Simulation summary

A substitutional Ba impurity at the Rb site (Ba_Rb) in CsRb2CdH5 (I4/mcm) (μ_i fixed by the host's decomposition phases) was studied in r2SCAN with HSE06 band edges (remark: further charges may be stable), where its formation energy with Fermi level in mid gap equals 0.29 eV.
Within r2SCAN with HSE06 band edges, Ga on the Bi site (Ga_Bi) in Ca2BiGaO6 (P21/c) (μ_i fixed by the host's decomposition phases) is found to have a formation energy with Fermi level in mid gap of 2.07 eV.
A substitutional As impurity at the P site (As_P) in IrPTe (Pbca) (defect formation energy minimized over growth conditions) was studied in r2SCAN with HSE06 band edges, where its formation energy with Fermi level in mid gap equals 0.03 eV.
A substitutional Dy impurity at the Cd site (Dy_Cd) in CdAlAsSe (R3m) (defect formation energy minimized over growth conditions) was studied in r2SCAN+rVV10 with HSE06 band edges, where its formation energy with Fermi level in mid gap equals 1.41 eV.
Cd vacancy in zinc-blende CdTe (F-43m) (in the growth that favours it most) was studied in r2SCAN+rVV10 with HSE06 band edges, where its formation energy with Fermi level in mid gap equals 1.10 eV.
Within r2SCAN with HSE06 band edges, a substitutional F impurity at the S site (F_S) in SrMg2S3 (P-3m1) (Wyckoff position 2d (1/3, 2/3, 0.8), most favorable growth conditions for the defect) is found to have a formation energy with Fermi level in mid gap of -0.17 eV.
Within r2SCAN with HSE06 band edges, a substitutional Dy impurity at the Bi site (Dy_Bi) in Bi2O2(SeO4) (Ccce) (μ_i fixed by the host's decomposition phases) (remark: further charges may be stable) is found to have a formation energy with Fermi level in mid gap of 0.20 eV.
Sn vacancy in BiSnSbO6 (P-31c) (in the growth that favours it most) was studied in r2SCAN with HSE06 band edges (remark: further charges may be stable), where its formation energy with Fermi level in mid gap equals 3.29 eV.
A substitutional As impurity at the Sb site (As_Sb) in half-Heusler titanium cobalt antimonide (F-43m) (defect formation energy minimized over growth conditions) was studied in r2SCAN with HSE06 band edges, where its formation energy with Fermi level in mid gap equals 0.22 eV.
H at an interstitial site (H_i) in Cs2Ac2ZrSe6 (C2/m) (defect formation energy minimized over growth conditions) was studied in r2SCAN+rVV10 with HSE06 band edges, where its formation energy with Fermi level in mid gap equals 1.41 eV.
Interstitial Se in Ca2SiSe4 (Pnma) (in the growth that favours it most) was studied in r2SCAN+rVV10 with HSE06 band edges, where its formation energy with Fermi level in mid gap equals 0.91 eV.
A S vacancy (V_S) in Cd4Te3S (Pmm2) (defect formation energy minimized over growth conditions) was studied in r2SCAN+rVV10 with HSE06 band edges, where its formation energy with Fermi level in mid gap equals 1.26 eV.
A Se vacancy (V_Se) in Te2Se (P63mc) (defect formation energy minimized over growth conditions) was studied in r2SCAN+rVV10 with HSE06 band edges (remark: further charges may be stable), where its formation energy with Fermi level in mid gap equals 0.54 eV.
Pb on Bi's site in AgBi2InS5 (Cmc21) (site 4a at 0 0.35 0.28, in the growth that favours it most) was studied in r2SCAN with HSE06 band edges (remark: further charges may be stable), where its formation energy with Fermi level in mid gap equals -0.24 eV.
Within r2SCAN+rVV10 with HSE06 band edges, a substitutional Si impurity at the Al site (Si_Al) in Sr2GaAlSe5 (Cmc21) (defect formation energy minimized over growth conditions) is found to have a formation energy with Fermi level in mid gap of 0.82 eV.
Within r2SCAN+rVV10 with HSE06 band edges, a substitutional O impurity at the Te site (O_Te) in 2H-tungsten ditelluride (defect formation energy minimized over growth conditions) is found to have a formation energy with Fermi level in mid gap of 1.25 eV.
Mg at an interstitial site (Mg_i) in 4H-silicon carbide (P63mc) (defect formation energy minimized over growth conditions) was studied in r2SCAN with HSE06 band edges (remark: further charges may be stable), where its formation energy with Fermi level in mid gap equals 5.13 eV.
An As vacancy (V_As) in CuGa3As2Te2 (P-4m2) (defect formation energy minimized over growth conditions) was studied in r2SCAN+rVV10 with HSE06 band edges, where its formation energy with Fermi level in mid gap equals 2.64 eV.
Within r2SCAN+rVV10 with HSE06 band edges, a substitutional Al impurity at the Mg site (Al_Mg) in MgGa2Se2S2 (R-3m) (defect formation energy minimized over growth conditions) is found to have a formation energy with Fermi level in mid gap of -0.59 eV.
Li at an interstitial site (Li_i) in YP5O14 (yttrium pentaphosphate) (C2/c) (defect formation energy minimized over growth conditions) was studied in r2SCAN with HSE06 band edges (remark: further charges may be stable), where its formation energy with Fermi level in mid gap equals 0.90 eV.
Within r2SCAN with HSE06 band edges, a native As interstitial (As_i) in monazite-type bismuth arsenate (defect formation energy minimized over growth conditions) is found to have a formation energy with Fermi level in mid gap of 2.17 eV.
Interstitial O in Bi2WO6 (Pca21) (in the growth that favours it most) was studied in r2SCAN with HSE06 band edges, where its formation energy with Fermi level in mid gap equals 2.74 eV.
Within r2SCAN with HSE06 band edges, Se vacancy in chalcopyrite CuGaSe2 (I-42d) (in the growth that favours it most) is found to have a formation energy with Fermi level in mid gap of 1.93 eV.
A substitutional La impurity at the Ca site (La_Ca) in triclinic CaGe2O5 (defect formation energy minimized over growth conditions) was studied in r2SCAN with HSE06 band edges (remark: further charges may be stable), where its formation energy with Fermi level in mid gap equals -0.45 eV.
A substitutional Cl impurity at the S site (Cl_S) in perovskite strontium hafnium sulfide (growth environment most conducive to this defect, lattice site 4c (0.48, 0.25, 0.59)) was studied in r2SCAN with HSE06 band edges, where its formation energy with Fermi level in mid gap equals -0.38 eV.
Interstitial Bi in Bi2Si3O9 (P63/m) (in the growth that favours it most) was studied in r2SCAN with HSE06 band edges (remark: further charges may be stable), where its formation energy with Fermi level in mid gap equals 3.27 eV.
A substitutional Al impurity at the Sc site (Al_Sc) in Sc2S3 (scandium(III) sulfide) (P-1) (Wyckoff position 2i (0.33, 0.84, 0.48), at the chemical potential limit that most favours the defect) was studied in r2SCAN with HSE06 band edges, where its formation energy with Fermi level in mid gap equals 0.36 eV.
Within r2SCAN with HSE06 band edges, Au on the Ag site (Au_Ag) in AgAuO2 (P21/c) (μ_i fixed by the host's decomposition phases) (remark: further charges may be stable) is found to have a formation energy with Fermi level in mid gap of 0.46 eV.
Zr on Tm's site in TmAcWO6 (P312) (in the growth that favours it most) was studied in r2SCAN with HSE06 band edges (remark: further charges may be stable), where its formation energy with Fermi level in mid gap equals -1.05 eV.
H at an interstitial site (H_i) in In7AlP8 (F-43m) (defect formation energy minimized over growth conditions) was studied in r2SCAN+rVV10 with HSE06 band edges, where its formation energy with Fermi level in mid gap equals 1.67 eV.
Within r2SCAN with HSE06 band edges, a Sr vacancy (V_Sr) in δ′-strontium metasilicate (crystallographic site 4e at (0.22, 0.1, 0.13), synthesis conditions most favoring the defect) (remark: further charges may be stable) is found to have a formation energy with Fermi level in mid gap of 0.64 eV.
A substitutional F impurity at the S site (F_S) in Ag2In2Se3S (C2) (defect formation energy minimized over growth conditions) was studied in r2SCAN+rVV10 with HSE06 band edges (remark: further charges may be stable), where its formation energy with Fermi level in mid gap equals 1.08 eV.